Lu4SnC2As (space group P-6m2) by r²SCAN (remark: without LO-TO splitting) → top zone-centre optical mode 522 1/cm
CaN2Ta (space group R-3m) by r²SCAN → degree of cancellation of the positive thermal expansivity contribution by negative-γ phonon modes at T = 300 K (r2SCAN meta-GGA) 0.00 %, mean linear thermal expansion coefficient at 300 K within the full quasi-harmonic approximation (r2SCAN) 10.0 10⁻⁶/K
AlHfIr2Sr (space group I-4m2) by r²SCAN → cell volume per atom 20.8 Å³/atom
RhSi2Ti2 (space group P4/mbm) by PET-OMat-S (machine-learned potential) → minimum optical phonon frequency ω_min at the Γ point (imaginary modes negative) 105.5 1/cm
Sm2CrNiSi4 (space group Pmmn) by r²SCAN → heat of formation -0.75 eV per atom
O16Sr2Zr7 (space group R-3) by r²SCAN → gravimetric heat capacity (T = 300 K) 0.459 J/(g K)
AuInSb2 (space group P-4m2) by LDA → cell volume per atom 30.4 Å³/atom
La2Pb3Pt (space group Imm2) by HSE06 → density of electronic states g(E) within roughly 0.2 eV on either side of the Fermi level 0.446 states/eV per atom